Compound	Space group	Method	Remark	ΔE_mix vs. R3̄m Ba₃V₂O₈ and R3̄m Sr₃V₂O₈ [meV/atom]
barium strontium vanadium oxide BaSr₂V₂O₈	R3m, No. 160	PET-OMAD-S+D3(BJ) (machine-learned potential)	doubtful: the cell and its end members may not have kept one structure	18.74